Compound, Symmetry, System, Theory, Remark, "Proportion of states on the magnetic ions at the poorer edge of the DMFT band gap, defined as 0 if the gap is absent or set by a broad band [%]", Electronic heat capacity coefficient by DMFT [mJ/(mol K²)], experimental value
MnAlSi, I4mm, "double counting: fixed, bands: r2scan, kelvin: 600", r²SCAN+DMFT at 600 K with a fixed double counting, -, 0.00, 3.3, -
Ge₅Lu₃Sc₃SiV₆, Imm2, "double counting: fixed, bands: pbesol, kelvin: 600", PBEsol+DMFT at 600 K with a fixed double counting, -, 0.00, 88, -
O₉Ru₃Sr₂, I23, "double counting: following, bands: pbesol, kelvin: 600", PBEsol+DMFT at 600 K, -, 0.00, 35, -
Al₃LaNi₂, Cmcm, -, r²SCAN+DMFT at 600 K with a fixed double counting, -, 0.00, 7.2, -
Hf₂Mg₃Ni₂, Cmmm, -, PBEsol+DMFT at 600 K with a fixed double counting, -, 0.00, 7.91, -
eta-CCr₃Nb₃, -, -, PBEsol+DMFT at 600 K with a fixed double counting, -, 0.00, 4.62, -
Bi₂NiZr₆, P-62m, -, r²SCAN+DMFT at 600 K with a fixed double counting, -, 0.00, 16.38, -
D022 Ga₃Ta, -, -, PBEsol+DMFT at 600 K with a fixed double counting, -, 0.00, 1.964, -
MgN₄Ti₃, Cmmm, -, r²SCAN+DMFT at 600 K with a fixed double counting, -, 0.00, 6.4, -
AlCo₆Sc₁₂, Im-3, -, PBEsol+DMFT at 600 K with a fixed double counting, -, 0.00, 46, -
C₃Si₂Ti₅ MAX phase, -, -, PBEsol+DMFT at 600 K with a fixed double counting, -, 0.00, 6.7, -
CHfMnTi, I4mm, "double counting: fixed, bands: pbesol, kelvin: 600", PBEsol+DMFT at 600 K with a fixed double counting, -, 0.00, 19.6, -
Co₆GaSc₁₂, Im-3, -, PBEsol+DMFT at 600 K with a fixed double counting, -, 0.00, 44.8, -
Co₃NiY₆, Cm, "double counting: fixed, bands: r2scan, kelvin: 600", r²SCAN+DMFT at 600 K with a fixed double counting, -, 0.00, 25, -
Tb2W2C3, C2/m, -, PBEsol+DMFT at 600 K with a fixed double counting, 4f levels left out, 0.00, 4.2, -
NTi₉, C2/m, "double counting: fixed, bands: pbesol, kelvin: 600", PBEsol+DMFT at 600 K with a fixed double counting, -, 0.00, 26, -
Co7Si, Fm-3m, -, PBEsol+DMFT at 600 K with a fixed double counting, -, 0.00, 69.6, -
B27 titanium monosilicide (TiSi), -, -, PBEsol+DMFT at 600 K with a fixed double counting, -, 0.00, 1.38, -
Ni₈PdS₈, Fm-3m, -, PBEsol+DMFT at 600 K with a fixed double counting, -, 0.00, 51.7, -
Nb10V14GaSn7H2, Cmmm, "double counting: fixed, bands: pbesol, kelvin: 600", PBEsol+DMFT at 600 K with a fixed double counting, -, 0.00, 133, -
Co₁₇La₂, R-3m, "double counting: fixed, bands: pbesol, kelvin: 600", PBEsol+DMFT at 600 K with a fixed double counting, -, 0.00, 361, -
CoSiSm, P4/nmm, "double counting: fixed, bands: r2scan, kelvin: 600", r²SCAN+DMFT at 600 K with a fixed double counting, 4f levels left out, 0.00, 8.7, -
B₄Co₆YZr, Pmmm, -, r²SCAN+DMFT at 600 K with a fixed double counting, -, 0.00, 17, -
AlFe₁₆Si₇Ti₈, Fm-3m, "double counting: fixed, bands: r2scan, kelvin: 600", r²SCAN+DMFT at 600 K with a fixed double counting, -, 0.00, 29, -
orthorhombic molybdenum hemicarbide (Mo2C), -, -, PBEsol+DMFT at 600 K with a fixed double counting, -, 0.00, 4.2, "Sommerfeld coefficient 3.41 mJ/(mol K²) for MoC0.5 (α-Mo2C, orthorhombic, carbon ordered, low-temperature heat capacity)"
YTi4N6, Cmcm, -, PBEsol+DMFT at 600 K with a fixed double counting, -, 0.00, 4.77, -
B₃Co₁₀Ge, Fm-3m, -, r²SCAN+DMFT at 600 K with a fixed double counting, -, 0.00, 125, -
GaNTi₂, P6₃/mmc, -, PBEsol+DMFT at 600 K with a fixed double counting, -, 0.00, 5.00, -
CrIn₂Ti₅, I4/mcm, "double counting: fixed, bands: pbesol, kelvin: 600", PBEsol+DMFT at 600 K with a fixed double counting, -, 0.00, 27.2, -
Ni₅Si, Cmmm, -, r²SCAN+DMFT at 600 K with a fixed double counting, -, 0.00, 23.4, -
Ti3P, P42/n, -, PBEsol+DMFT at 600 K with a fixed double counting, -, 0.00, 8.36, -
HfTi3C4, Pm-3m, -, PBEsol+DMFT at 600 K with a fixed double counting, -, 0.00, 2.72, -